Simulation summary

* CoFeTi4S8 (space group P-1): r²SCAN ΔE_hull 11 meV atom⁻¹, cohesive energy 5.03 eV atom⁻¹, density of states at the Fermi level 0.40 per eV per atom, γ_band 13.0 mJ/(mol K²), theoretical density 4.01 g/cm^3
* Sr2CaZnN (space group P4/mmm): r2SCAN+rVV10 ΔE_hull 79 meV atom⁻¹, cohesive energy 3.01 eV atom⁻¹, density of states at the Fermi level 0.36 per eV per atom, γ_band 4.25 mJ/(mol K²), theoretical density 3.70 g/cm^3
* Sc4PdZnAl2 (space group R-3m): r²SCAN ΔE_hull 35 meV atom⁻¹, cohesive energy 4.16 eV atom⁻¹, density of states at the Fermi level 0.47 per eV per atom, γ_band 8.88 mJ/(mol K²), theoretical density 4.45 g/cm^3
* Ga3Al8 (space group C2/m): r²SCAN ΔE_hull 54 meV atom⁻¹, cohesive energy 3.33 eV atom⁻¹, density of states at the Fermi level 0.36 per eV per atom, γ_band 9.2 mJ/(mol K²), theoretical density 3.96 g/cm^3